At the r2SCAN level, CaMg2Pt2 [I4/mmm] shows a Bader partial charge averaged over Ca sites of 1.46 e, a Bader partial charge averaged over Mg sites of 1.53 e and a Bader partial charge averaged over Pt sites of -2.26 e. At the r²SCAN+rVV10 level, Tl2PbHg2Se4 [C2/m] shows a Bader partial charge averaged over Tl sites of 0.58 e, a Bader partial charge averaged over Pb sites of 0.95 e, a Bader partial charge averaged over Hg sites of 0.33 e and a Bader partial charge averaged over Se sites of -0.69 e. At the r2SCAN level, La6In2Sb [P-62m] shows a Bader partial charge averaged over La sites of 0.93 e, a Bader partial charge averaged over In sites of -1.81 e and a Bader partial charge averaged over Sb sites of -1.94 e. At the r2SCAN level, Co2Sb3Te [Pm] shows a Bader partial charge averaged over Co sites of -0.15 e, a Bader partial charge averaged over Sb sites of 0.16 e and a Bader partial charge averaged over Te sites of -0.16 e. According to r2SCAN, NiPt [I4/mmm] has a Bader partial charge averaged over Ni sites of 0.33 e and a Bader partial charge averaged over Pt sites of -0.33 e. According to r2SCAN, SrSc4Ag5 [P4/mmm] has a Bader partial charge averaged over Sr sites of 1.23 e, a Bader partial charge averaged over Sc sites of 1.54 e and a Bader partial charge averaged over Ag sites of -1.48 e. According to r²SCAN+rVV10, C10H10AgBF4N4S [P21212] has a Bader partial charge averaged over F sites of -0.87 e. At the r2SCAN level, Mn2Rh3Ga [Cmmm] shows a Bader partial charge averaged over Mn sites of 0.84 e, a Bader partial charge averaged over Rh sites of -0.75 e and a Bader partial charge averaged over Ga sites of 0.57 e. According to r2SCAN, La2Ir3AgSb4 [P-4m2] has a Bader partial charge averaged over La sites of 1.61 e, a Bader partial charge averaged over Ir sites of -1.23 e, a Bader partial charge averaged over Ag sites of -0.23 e and a Bader partial charge averaged over Sb sites of 0.17 e. According to r2SCAN, Sr2Pt4In3Bi [P-4m2] has a Bader partial charge averaged over Sr sites of 1.47 e, a Bader partial charge averaged over Pt sites of -1.21 e, a Bader partial charge averaged over In sites of 0.55 e and a Bader partial charge averaged over Bi sites of 0.27 e. At the r2SCAN level, MnCoRh2 [P4/mmm] shows a Bader partial charge averaged over Mn sites of 0.82 e, a Bader partial charge averaged over Co sites of 0.42 e and a Bader partial charge averaged over Rh sites of -0.62 e. According to r2SCAN, Ag4Ga3Al [C2/m] has a Bader partial charge averaged over Ag sites of -0.28 e, a Bader partial charge averaged over Ga sites of 0.07 e and a Bader partial charge averaged over Al sites of 0.92 e. At the r2SCAN level, V4WRu5 [P4/mmm] shows a Bader partial charge averaged over V sites of 1.13 e, a Bader partial charge averaged over W sites of 0.57 e and a Bader partial charge averaged over Ru sites of -1.02 e. At the r2SCAN level, Ta4CuGe [P4/mcc] shows a Bader partial charge averaged over Ta sites of 0.64 e, a Bader partial charge averaged over Cu sites of -1.27 e and a Bader partial charge averaged over Ge sites of -1.28 e. According to r²SCAN+rVV10, TlPtH2Cl8 [C2/m] has a Bader partial charge averaged over Tl sites of 1.02 e, a Bader partial charge averaged over Pt sites of 1.09 e, a Bader partial charge averaged over H sites of 0.40 e and a Bader partial charge averaged over Cl sites of -0.36 e. According to r2SCAN, LaPdCu4 [F-43m] has a Bader partial charge averaged over La sites of 1.40 e, a Bader partial charge averaged over Pd sites of -0.63 e and a Bader partial charge averaged over Cu sites of -0.19 e.